| Compound | Space group | Case | Method | Remark | Result |
|---|---|---|---|---|---|
| monoclinic hafnium(IV) oxide | - | hydrogen in an interstitial position adjacent to hydrogen in an interstitial position | HSE06 | - | metastable (1+/2+) charge transition level above the VBM 5.31 eV; metastable (1+/2+) charge transition level below the CBM 0.38 eV; metastable (0/1+) charge transition level above the VBM 1.60 eV; metastable (0/1+) charge transition level below the CBM 4.08 eV; metastable (1−/0) charge transition level above the VBM 5.55 eV; metastable (1−/0) charge transition level below the CBM 0.14 eV |
| monoclinic ZrO2 | P21/c | Ga on Zr's site next to La on Zr's site | r²SCAN | the host may rearrange around Ga_Zr–La_Zr(0) | metastable (1−/0) charge transition level above the VBM 0.85 eV |
| hexagonal germanium(IV) oxide | - | silicon replacing germanium adjacent to a germanium vacancy | r²SCAN | the host may rearrange around Si_Ge–v_Ge(-2); Si_Ge–v_Ge can rearrange into a lower defect | metastable (2−/1−) charge transition level above the VBM 2.61 eV; metastable (3−/2−) charge transition level above the VBM 3.98 eV |
| wurtzite aluminium nitride | P63mc | carbon replacing nitrogen | PBE0 | C_N(+4) may not be converged | metastable (3+/4+) charge transition level above the VBM 0.81 eV |
| diamond cubic elemental silicon | - | substitutional bismuth impurity adjacent to chlorine in an interstitial position | r²SCAN | - | metastable (0/1+) charge transition level above the VBM 0.26 eV |
| hafnium(IV) silicate | I41/amd | silicon on the hafnium site adjacent to silicon on the hafnium site | HSE06 | - | metastable (1−/0) charge transition level above the VBM 4.12 eV; metastable (1−/0) charge transition level below the CBM 3.12 eV; metastable (2−/1−) charge transition level above the VBM 3.97 eV; metastable (2−/1−) charge transition level below the CBM 3.28 eV |
| zinc-blende gallium monoarsenide | F-43m | magnesium replacing gallium adjacent to hydrogen in an interstitial position | r²SCAN | - | metastable (2−/1−) charge transition level above the VBM 0.49 eV |
| wurtzite GaN | P63mc | C on N's site next to Li on Ga's site | HSE06 | C_N–Li_Ga can rearrange into a lower defect | metastable (1+/2+) charge transition level above the VBM 1.28 eV; metastable (1+/2+) charge transition level below the CBM 1.92 eV; metastable (0/1+) charge transition level above the VBM 1.96 eV; metastable (0/1+) charge transition level below the CBM 1.24 eV; metastable (1−/0) charge transition level above the VBM 1.04 eV; metastable (1−/0) charge transition level below the CBM 2.16 eV |
| zinc-blende indium monophosphide | F-43m | gallium replacing phosphorus | HSE06 | Ga_P(+1) can rearrange into a lower defect | metastable (1+/2+) charge transition level above the VBM 0.04 eV; metastable (1+/2+) charge transition level below the CBM 1.32 eV |
| indium gallium zinc oxide | P2/m | aluminum replacing gallium adjacent to a zinc vacancy, alloy in an ordered configuration | HSE06 | the host may rearrange around Al_Ga–v_Zn(0); Al_Ga–v_Zn can rearrange into a lower defect | metastable (1−/0) charge transition level above the VBM 1.21 eV; metastable (1−/0) charge transition level below the CBM 1.77 eV |
| BN | F-43m | Be on B's site next to C on B's site | HSE06 | - | metastable (2−/1−) charge transition level above the VBM 5.45 eV; metastable (2−/1−) charge transition level below the CBM 0.34 eV |
| anatase TiO2 | I41/amd | N on O's site next to a vacancy of O | HSE06 | N_O–v_O(+1) is lower with its parts further apart; a level of N_O–v_O may be missing | metastable (1+/2+) charge transition level above the VBM 1.80 eV; metastable (1+/2+) charge transition level below the CBM 1.85 eV |
| beta-Ga2O3 | C2/m | Ti on Ga's site next to interstitial O | HSE06 | - | metastable (0/1+) charge transition level above the VBM 2.69 eV; metastable (0/1+) charge transition level below the CBM 1.49 eV; metastable (1−/0) charge transition level above the VBM 2.19 eV; metastable (1−/0) charge transition level below the CBM 1.99 eV |
| beta-trisilicon tetranitride | - | phosphorus replacing silicon adjacent to oxygen in an interstitial position | HSE06 | the host may rearrange around P_Si–O_i(-3) | metastable (3−/2−) charge transition level above the VBM 3.75 eV; metastable (3−/2−) charge transition level below the CBM 2.02 eV |